First-principles data

ωB97X predicts that Li2O in P42/mnm has a volume of the conventional unit cell of 57.01 Å³ and a number of atoms in the cell of 6.

DFT-PBE gives Sr3TiRuO7 in I4mm a volume of the conventional unit cell (Z = 2) of 318.1 Å³.

DFT (r2SCAN) gives ZrRuCu2 in P4/mmm a volume of the conventional unit cell (4 atoms) of 57.53 Å³.

PET-OMat-S (machine-learned potential) gives Y3Ni3Mg2N2 in R-3m a volume of the conventional unit cell (hexagonal axes) of 1016 Å³, a number of atoms in the cell of 60 and a volume per atom of 16.93 Å³.

DFT (r2SCAN) predicts that Ta6MnIn in Pm-3 has a volume of the conventional unit cell of 142.5 Å³ and a number of atoms in the cell of 8.

DFT (r2SCAN) predicts that lithium magnesium phosphate (LiMgPO4) in Pnma has a volume of the conventional unit cell (Z = 4) of 278.9 Å³ and a volume per atom of 9.960 Å³.

DFT (r2SCAN) gives NaGeTaO5 in C2/c a volume of the conventional unit cell of 410.6 Å³ and a number of atoms in the cell of 32.

DFT-PBEsol gives Ru2Mn in P-3m1 (remark: not the ground state) a volume of the conventional unit cell (3 atoms) of 39.12 Å³.

MS2 predicts that ScHfRh2 in Fm-3m has a volume of the conventional unit cell of 268.9 Å³, a number of formula units Z of 4 and a volume per atom of 16.81 Å³.

MS-B86bl gives BaAgCuSi in R3m a volume of the conventional unit cell (hexagonal axes, 12 atoms) of 280.6 Å³.

hybrid DFT (HSE06) predicts that Co5Ge in Amm2 (remark: doubtful: this method may have relaxed the cell to another structure than the given one) has a volume of the conventional unit cell (Z = 2) of 146.4 Å³.

PBE+D3(BJ) gives MnBiSbTe4 in R3m a volume of the conventional unit cell (hexagonal axes, 21 atoms) of 625.1 Å³ and a volume per atom of 29.77 Å³.

BLYP predicts that Pd2ZrGa in Fm-3m has a volume of the conventional unit cell (16 atoms) of 283.5 Å³.

r2SCAN+rVV10 gives Lu3Ga5O12 in Ia-3d a volume of the conventional unit cell (Z = 8) of 1787 Å³.

PET-OMat-S (machine-learned potential) predicts that B1 sodium iodide has a volume of the conventional unit cell of 279.5 Å³, a number of atoms in the cell of 8 and a volume per atom of 34.94 Å³.

WC predicts that SnWO5 in Pmn21 has a volume of the conventional unit cell (14 atoms) of 201.0 Å³ and a volume per atom of 14.36 Å³.

DFT-PBEsol gives Zn3Mg2STe4 in R3m a volume of the conventional unit cell (hexagonal axes) of 840.5 Å³ and a number of formula units Z of 3.

DFT-PBEsol predicts that ZrTi2Pt4Si4 in Imm2 has a volume of the conventional unit cell (22 atoms) of 338.5 Å³.

DFT-PBE gives inverse perovskite strontium lithium hydride in Pm-3m a volume of the conventional unit cell of 55.00 Å³ and a number of atoms in the cell of 5.

DFT-PBEsol predicts that VRe3 in Cmmm has a volume of the conventional unit cell of 113.7 Å³, a number of formula units Z of 2 and a volume per atom of 14.21 Å³.

CHGNet 0.3.0 (machine-learned potential) predicts that Fe6GaTl in P4/mmm (remark: doubtful: it relaxed to a cell whose proportions differ from the given one's by over 8%) has a volume of the conventional unit cell of 107.5 Å³, a number of formula units Z of 1 and a volume per atom of 13.44 Å³.

PET-OMat-S (machine-learned potential) predicts that YHf2Nb in Pmm2 has a volume of the conventional unit cell (4 atoms) of 92.24 Å³.

DFT-PBE gives SnSiO4 in F-43m a volume of the conventional unit cell of 547.2 Å³, a number of formula units Z of 4 and a volume per atom of 22.80 Å³.

GFN1-xTB (tight binding) predicts that Ga3InN4 in Cm has a volume of the conventional unit cell of 222.3 Å³ and a number of formula units Z of 2.

DFT-PBEsol predicts that α-cobalt in P63/mmc has a volume of the conventional unit cell (2 atoms) of 20.75 Å³.

DFT (r2SCAN) predicts that CrIrBe4 in F-43m has a volume of the conventional unit cell of 228.7 Å³ and a number of atoms in the cell of 24.

DFT (r2SCAN) predicts that Rb2NbCl6 in I4/mmm has a volume of the conventional unit cell (Z = 2) of 519.3 Å³.

DFT-PBE predicts that K2LiVS4 in Fddd has a volume of the conventional unit cell of 1723 Å³ and a number of atoms in the cell of 64.

AM05 gives CsGeI3 in R3m a volume of the conventional unit cell (hexagonal axes, 15 atoms) of 653.2 Å³ and a volume per atom of 43.55 Å³.

DFT-PBEsol predicts that ScMoC2 in P63/mmc has a volume of the conventional unit cell of 86.66 Å³, a number of atoms in the cell of 8 and a volume per atom of 10.83 Å³.

MACE-MPA-0 (machine-learned potential) gives HfV4N5 in Immm a volume of the conventional unit cell of 187.2 Å³ and a number of formula units Z of 2.

DFT (r2SCAN) gives In2HfSiO7 in Cm a volume of the conventional unit cell (22 atoms) of 297.6 Å³.